First-principles data

[r2SCAN+rVV10] tetragonal CuCoP (space group P4/nmm, #129): unit cell volume = 70.02 Å³, number of atoms in the cell = 6, volume per atom = 11.67 Å³
[PET-OMat-S (machine-learned potential)] monoclinic NiFe (space group C2, #5): unit cell volume = 134.9 Å³, number of formula units Z = 6
[r²SCAN] Sr2H2(BH4)I (space group R3m): unit cell volume (hexagonal axes) = 548.4 Å³, number of atoms in the cell = 30
[r²SCAN] wurtzite cadmium(II) selenide (space group P6₃mc, #186): unit cell volume = 115.7 Å³, number of formula units Z = 2
[PET-OMat-S (machine-learned potential)] orthorhombic Zn₃TeN₄ (space group Pmn2₁, #31): unit cell volume = 208.0 Å³, number of formula units Z = 2
[HSEsol] monoclinic Cs₂AgCuBr₆ (space group C2/m, #12): unit cell volume (20 atoms) = 635.8 Å³
[r²SCAN] tetragonal MnAu₂ (space group I4/mmm, #139): unit cell volume = 100.4 Å³, number of atoms in the cell = 6, volume per atom = 16.74 Å³
[HSE03+SOC] orthorhombic SrCaZr₂N₄ (space group Imma, #74): unit cell volume (32 atoms) = 442.5 Å³
[rev-vdW-DF2] trigonal Mo₄S₃Se₃Te₂ (space group P3m1, #156): unit cell volume = 247.0 Å³, number of formula units Z = 1, volume per atom = 20.58 Å³
[PBEsol+D3] tetragonal Ga₄AsP₂Bi (space group P4̄2m, #111): unit cell volume = 185.9 Å³, number of formula units Z = 1
[r²SCAN] triclinic Ta₄₈CrSi₁₅ (space group P1, #1): unit cell volume (64 atoms) = 1075 Å³
[r²SCAN] orthorhombic Sc₃MgC₄ (space group Immm, #71): unit cell volume (Z = 2) = 226.9 Å³, volume per atom = 14.18 Å³
[r²SCAN] rhombohedral ErBiO₃ (space group R3c, #161): unit cell volume (hexagonal axes) = 464.7 Å³, number of formula units Z = 6, volume per atom = 15.49 Å³
[r²SCAN] hexagonal Zr₃Al₃C₅ (space group P6₃/mmc, #194): unit cell volume = 268.4 Å³, number of formula units Z = 2
[rVV10] rhombohedral In₂Sb₂S₃Se₃ (space group R3m, #160): unit cell volume (hexagonal axes) = 773.3 Å³, number of formula units Z = 3
[r²SCAN] monoclinic La₂ScAl (space group P2₁/m, #11): unit cell volume (8 atoms) = 227.8 Å³
[GFN1-xTB (tight binding)] rhombohedral SiGe (space group R3̄m, #166): unit cell volume (hexagonal axes) = 278.0 Å³, number of formula units Z = 6
[r²SCAN] trigonal La₂Pt₂SbP (space group P3m1, #156): unit cell volume = 141.2 Å³, number of formula units Z = 1
[HISS] monoclinic Ti₃TaAl₄ (space group C2/m, #12): unit cell volume = 257.1 Å³, number of atoms in the cell = 16
[HSE] rhombohedral Cr₃N₂ (space group R3̄c, #167): unit cell volume (hexagonal axes, 30 atoms) = 261.5 Å³, volume per atom = 8.717 Å³
[PET-OMat-S (machine-learned potential)] trigonal VNbN (space group P3m1, #156): unit cell volume = 37.00 Å³, number of formula units Z = 1
[r2SCAN+U] orthorhombic Mn₃SiO₈ (space group Pmc2₁, #26): unit cell volume = 230.4 Å³, number of atoms in the cell = 24
[PET-OMAD-S (machine-learned potential)] tetragonal GaAlP₂ (space group P4̄m2, #115): unit cell volume (8 atoms) = 162.3 Å³, volume per atom = 20.29 Å³
[MACE-MPA-0 (machine-learned potential)] cubic MgHfPtZn (space group F4̄3m, #216): unit cell volume = 276.1 Å³, number of atoms in the cell = 16